## MgPo [F-43m]
r²SCAN+rVV10 results
total magnetic moment: 0.00 μB/formula unit

## Sc3CdO [Pm-3m]
r²SCAN results
total magnetic moment: 0.00 μB/formula unit

## CsFe2As2 [I4/mmm]
optB88-vdW results
remark: other calculations of this phase find no net moment
total magnetic moment: 1.44 μB/formula unit

## Ti7Mn8ZnH2 [Cmmm]
r²SCAN results
total magnetic moment: 13.55 μB/formula unit

## La6MgInC2 [P4/mmm]
r²SCAN+rVV10 results
total magnetic moment: 0.79 μB/formula unit

## KTcF4 [P2_1/c]
r²SCAN+rVV10 results
total magnetic moment: 0.00 μB/formula unit

## gadolinium disilicate (Gd2Si2O7) [P2_1/c]
vdW-DF2 results
remark: other calculations of this phase find no net moment
total magnetic moment: 14.00 μB/formula unit

## Mg3Zn12SiTe16 [I-4m2]
r²SCAN results
total magnetic moment: 0.00 μB/formula unit

## Pt4Ni [I4/m]
MS-B86bl results
total magnetic moment: 1.65 μB/formula unit

## Ti2CrN3 [P-3m1]
r²SCAN results
remark: another spin order may be lower
total magnetic moment: 2.57 μB/formula unit

## LiV2O5 [Pnma]
optB88-vdW results
remark: other calculations of this phase find no net moment
total magnetic moment: 1.00 μB/formula unit

## CoO2H [R-3m]
GGA-PBEsol results
total magnetic moment: 0.00 μB/formula unit